triclinic KAg2PtF8 (potassium silver platinum fluoride) (space group P-1) | r²SCAN | energy above hull 54 meV/atom | cohesive energy 3.32 eV/atom | density 5.61 g/cm³ | formation energy with spin-orbit coupling -1.728 eV/atom
rhombohedral MnZrO3 (manganese zirconium oxide) (space group R-3) | r²SCAN+U | energy above hull 40 meV/atom | density 5.23 g/cm³
tetragonal MnSn2O6 (manganese tin oxide) (space group P42/mnm) | r²SCAN+U | energy above hull 40 meV/atom | density 6.43 g/cm³ | formation energy with spin-orbit coupling -1.883 eV/atom
Ba2Sr2Y2Cu6O13 (space group Fmm2) | r²SCAN | energy above hull 27 meV/atom | cohesive energy 5.14 eV/atom | density 5.93 g/cm³
KBrO4 (space group Pnma) | r²SCAN | energy above hull 260 meV/atom | cohesive energy 2.68 eV/atom | density 3.09 g/cm³
PbBiO2I (space group Cmcm) | r²SCAN | energy above hull 0.0 meV/atom | cohesive energy 3.63 eV/atom | density 8.35 g/cm³ | formation energy with spin-orbit coupling -1.074 eV/atom
orthorhombic TlCuSb2S4 (space group Cmcm) | r²SCAN | energy above hull 74 meV/atom | cohesive energy 3.16 eV/atom | density 5.68 g/cm³ | formation energy with spin-orbit coupling -0.272 eV/atom
C10H18CdN4O8 (space group C2/m) | r²SCAN+rVV10 | energy above hull 132 meV/atom | cohesive energy 4.53 eV/atom | density 2.00 g/cm³
triclinic BaHf15O31 (barium hafnium oxide) (space group P1) | r²SCAN | energy above hull 84 meV/atom | cohesive energy 7.65 eV/atom | density 10.1 g/cm³ | formation energy with spin-orbit coupling -3.697 eV/atom
Ca4Ag (space group I-42d) | r²SCAN | energy above hull 51 meV/atom | cohesive energy 2.33 eV/atom | density 2.37 g/cm³
orthorhombic NdAuO3 (neodymium gold oxide) (space group Pbcm) | r²SCAN (remark: 4f levels left out) | energy above hull 0.0 meV/atom | density 8.91 g/cm³ | formation energy with spin-orbit coupling -2.039 eV/atom
NaPuWMoO8 (space group I-4) | r²SCAN+U | energy above hull 2 meV/atom | density 7.01 g/cm³
monoclinic Cd(HSO4)2 (space group P21/c) | r²SCAN+rVV10 | energy above hull 0.0 meV/atom | cohesive energy 4.09 eV/atom | density 3.50 g/cm³
VSe4Br (space group C2/c) | r²SCAN+rVV10 | energy above hull 70 meV/atom | cohesive energy 3.35 eV/atom | density 5.17 g/cm³
orthorhombic Y2SiO4Se (space group Pbcm) | r²SCAN | energy above hull 0.0 meV/atom | cohesive energy 6.65 eV/atom | density 5.14 g/cm³; vs measured: density 5.187 g/cm³ (orthorhombic, calculated from X-ray cell)
monoclinic NaSnBrCl2 (space group P21/m) | r²SCAN+rVV10 | energy above hull 91 meV/atom | cohesive energy 3.13 eV/atom | density 3.50 g/cm³ | formation energy with spin-orbit coupling -1.384 eV/atom